compound, symmetry, theory, electron effective mass in the ab plane [m₀], electron m* (∥ c) [m₀]
KZnSeF, P6_3mc, r2SCAN, 0.17, 0.74